{"formula": "PbFe3Ge2", "sg": "P-6m2, no. 187", "xc": "r²SCAN", "net spin moment [μB/atom]": 1.23}
{"formula": "D019 GaFe3", "case": "spins up-up-down", "xc": "GGA-PBEsol", "remark": "doubtful", "net spin moment [μB/atom]": 0.25}
{"formula": "V3Fe", "sg": "Pm-3n", "case": "on the lattice of V3Rh", "xc": "GGA-PBEsol", "net spin moment [μB/atom]": 0.00}
{"formula": "Mn3Fe2SbP6O24", "sg": "P1, no. 1", "xc": "r2SCAN+U", "net spin moment [μB/atom]": 0.00}
{"formula": "Pt3AuHgIn", "sg": "C2/m", "xc": "r²SCAN", "net spin moment [μB/atom]": 0.00}
{"formula": "FeMn2V8", "sg": "C2/m, no. 12", "xc": "r²SCAN", "net spin moment [μB/atom]": 0.03}
{"formula": "PdPtFe2", "sg": "P4/mmm, no. 123", "case": "+0.8% biaxial strain in the (001) plane", "xc": "TPSS", "net spin moment [μB/atom]": 1.70}
{"formula": "InLa2", "sg": "P6_3/mmc, no. 194", "xc": "GGA-PBEsol", "net spin moment [μB/atom]": 0.00}